DFT results

Formula  Symmetry  System  Method  Remark  Result  experiment
Ba$_7$B$_4$S$_{13}$(001) surface  C2/c, #15  half a layer of S termination above S, from the bulk band edges  r²SCAN+rVV10  -  surface electron affinity 2.77 eV  -
TaNO  I41md  (100) surface, 7.8 Å film  r²SCAN+rVV10  -  surface electron affinity 4.29 eV  -
VZrO$_4$(010) surface  P2/c, #13  2 O termination above Zr, from the bulk band edges  HSE06  -  surface electron affinity 4.59 eV  -
nickel hydroxide(10$\bar{1}$0) surface  P$\bar{3}$m1, #164  OH termination above Ni, from the bulk band edges  HSE06  -  surface electron affinity -0.03 eV  -
Ba1 Co1 Nd2 O5(011) slab  Immm  a half layer of Ba termination above O, from the bulk band edges  r²SCAN+U  4f levels left out  surface electron affinity 0.66 eV  -
Tutton salt Cs$_2$Fe(SO$_4$)$_2$·6H$_2$O(010) surface  -  O termination above OH, from the bulk band edges  r²SCAN+U  -  surface electron affinity 1.44 eV  -
GeSi5C2  P3m1  (11-20) surface, 6.7 Å film  HSE06  doubtful: this k-mesh is coarse for a metal  surface electron affinity 4.39 eV  -
Cd5SeTe4  I-4m2  (100) surface, 9.1 Å film  LDA  -  surface electron affinity 4.34 eV  -
C$_4$H$_7$N$_8$NaO$_3$(001) surface  P$\bar{1}$, #2  O termination above NaH, from the bulk band edges  r²SCAN+rVV10  -  surface electron affinity 3.08 eV  -
ScBiO$_4$(010) surface  P2/c, #13  2 O termination above Bi, from the bulk band edges  HSE06  -  surface electron affinity 5.68 eV  -
Al$_5$P$_2$As$_2$Sb(010) surface  Cm, #8  6.0 Å slab  HSE06  -  surface electron affinity 4.91 eV  -
Ag2In2TeS3  C2  (20-1) surface, ending in Ag over S, from the bulk band edges  HSE06  -  surface electron affinity 4.72 eV  -
AlZn$_2$O$_2$N(310) surface  Cmc2$_1$, #36  ZnO termination above ZnAlON, from the bulk band edges  HSE06  -  surface electron affinity 3.61 eV  -
Mo$_5$S$_6$Se$_4$  Cm, #8  freestanding sheet, 1L  optB88-vdW  -  surface electron affinity 4.35 eV  -
Ag$_2$CaGeF$_8$(010) surface  Cmmm, #65  3.8 Å slab  MS-B86bl  -  surface electron affinity 3.70 eV  -
C$_6$H$_6$CdN$_{10}$O$_2$S(101) surface  P$\bar{1}$, #2  NS termination above N, from the bulk band edges  r²SCAN+rVV10  -  surface electron affinity 2.99 eV  -
SnPb$_3$Se$_4$(100) surface  I4/mmm, #139  9.1 Å slab  HSE06  -  surface electron affinity 3.53 eV  -
BaTe  Pm-3m  (321) surface, ending in BaTe over BaTe, from the bulk band edges  HSE06  -  surface electron affinity 2.66 eV  BaTe (cubic, Fm-3m): surface electron affinity 1.43 eV (298 K)
AlNaP$_2$Se$_6$  -  arsenic incorporated on the phosphorus sublattice in a sheet, x_As = 25%  HSE06  -  electron affinity 3.85 eV  -
HgMgSi$_2$As$_4$(110) surface  I$\bar{4}$, #82  As termination above HgSi, from the bulk band edges  r2SCAN  -  surface electron affinity 4.25 eV  -
half-Heusler ScPdSb  F-43m  (100) surface, ending in ScSb over Pd, from the bulk band edges  r2SCAN  -  surface electron affinity 3.41 eV  -
RuLaCa$_2$O$_6$(010) surface  Pc, #7  O termination above O and CaO, from the bulk band edges  HSE06  -  surface electron affinity 3.69 eV  -
ytterbium(II) bromide(010) surface  Pnnm, #58  13.5 Å slab  HSE06  4f levels left out  surface electron affinity 2.63 eV  -
ZnHgTe$_2$(100) surface  Pmc2$_1$, #26  HgTe termination above ZnTe, from the bulk band edges  r²SCAN+rVV10  -  surface electron affinity 4.47 eV  -
VTi$_2$O$_5$(100) surface  C2/c, #15  VO termination above O, from the bulk band edges  r²SCAN+U  -  surface electron affinity 3.28 eV  -
AuRbS$_2$(101) surface  P4/mbm, #127  14.5 Å slab  r²SCAN+SOC  -  surface electron affinity 3.25 eV  -
Sn$_2$S$_3$Te  -  freestanding sheet  HISS  -  electron affinity 5.26 eV  -
MgSr$_2$Ge$_2$O$_7$ melilite(100) surface  -  O termination above Sr, from the bulk band edges  r2SCAN  -  surface electron affinity 3.29 eV  -
KSi$_2$P$_3$(001) surface  C2/c, #15  P termination above K, from the bulk band edges  HSE06  -  surface electron affinity 3.12 eV  -